Simulation summary

HSE06 predicts that interstitial Ni in amorphous Si4O5N2 (remark: this method missed its lab check in oxides; a learned potential made the glass; HSE06 spreads holes too much in silica; often inside a band) has a σ[ε_vert(+1→+2) − E_VBM] over sites of 0.36 eV.

r²SCAN gives Ca₂BN₂Br in R3̄m, rhombohedral a distance to the convex hull of 0.0 meV atom⁻¹, a cohesion energy of 5.19 eV/atom and a theoretical density of 2.97 g/cm3.

PET-MAD-S 1.6+D3(BJ) (machine-learned potential) predicts that Fr₂TlGaCl₆ in Fm3̄m, cubic (remark: without LO-TO splitting) has a highest optical phonon frequency at Γ of 282 cm⁻¹.

r²SCAN gives HfCo₃B in Pm3̄m, cubic a solar absorptivity of the opaque material of 48 %, a VLT (10 nm film) of 20 % and a mean interband ε″ (800–2500 nm) of 31.

r²SCAN gives Sc₂ZrZn₅ in I4/mmm, tetragonal an electron occupation of the 3d subshell per scandium atom of 2.3, a mean energy of the filled scandium 3d states measured from the Fermi level of -1.75 eV, an electron occupation of the 4d subshell per zirconium atom of 4.0, a mean energy of the filled zirconium 4d states measured from the Fermi level of -2.26 eV, an electron occupation of the 3d subshell per zinc atom of 9.9 and a mean energy of the filled zinc 3d states measured from the Fermi level of -7.63 eV.

r2SCAN+rVV10 and r2SCAN predicts that WMoS4 in P-3m1 has a frequency of the most intense Raman mode of 384 cm⁻¹, an integrated intensity of the strongest Raman line as a percentage of the total of 29, a scattering efficiency of the strongest Raman-active phonon of 1100 ×10⁻⁹ per cm per sr, a total Raman scattering efficiency S of 3900 ×10⁻⁹ per cm per sr and an average electronic contribution to the dielectric constant of 11.18.

r2SCAN+U gives CeMoO₄Br in Pc, monoclinic a distance between the nearest molybdenum and oxygen atoms of 1.75 angstrom, a distance between the nearest cerium and oxygen atoms of 2.44 angstrom and a distance between the nearest cerium and bromine atoms of 3.13 angstrom.

r²SCAN gives a neutral Si monovacancy (V_{Si}) in ErPd₂Si in Pnma, orthorhombic (Si-rich) a formation enthalpy of 2.3 eV.